DFT results

Y-Ir-Pd compound Y3Ir2Pd (space group Cmmm), point defect Pd(Ir)[0], 24-atom host supercell, chemical potentials taken from the elemental phases; r²SCAN; defect formation energy -0.1 eV